DFT results

## SrSnSSe (P4/mmm), on the lattice of SrPbSSe
DFT-PBEsol results
remark: without LO-TO splitting
ω_max(Γ): 200 cm⁻¹

## Ti2Pd9Te (P4/mmm)
DFT-r2SCAN results
Re(ε) at 633 nm: 4.8
ε″(633 nm): 38

## monoclinic Rb₂NaGaO₃ (#12)
DFT-HSE06 results
calculated minimum direct band gap: 4.26 eV
calculated band gap with SOC: 4.26 eV

## elpasolite K₂NaCrF₆
r2SCAN+U results
stiffness matrix element C11: 110 GPa
stiffness matrix element C12: 23.4 GPa
stiffness matrix element C44: 24.7 GPa

## orthorhombic CdSiN₂(010) surface (#33), 6.7 Å thick
HISS results
calculated Eg^dir: 3.607 eV

## CaNiAl (Pnma)
DFT-r2SCAN results
unscreened plasma energy of the conduction electrons: 3.81 eV
minimum Drude plasma frequency over polarization directions: 2.49 eV
ħω of the lowest plasmon: 13.02 eV
plasmonic FOM (−Re ε/Im ε) at 633 nm: 0.31
solar absorptance of an opaque sample: 36 %
VLT (10 nm film): 25 %

## tetragonal Ca₂Pt₄ZnSi₃ (#115), Ag(Pt) (site 2 of 3), substituted fraction x = 1/16
SOGGA results
remark: doubtful: it includes the strain energy of another functional's geometry
substitutional energy: 1.51 eV

## monoclinic Bi₂CoRhO₆ (#14)
r2SCAN+U results
K/G: 2.12
speed of longitudinal sound waves: 4.57 km/s
shear wave velocity: 2.46 km/s
vm: 2.74 km/s
Debye temp.: 354 K
minimum lattice thermal conductivity κ_min: 0.99 W/m·K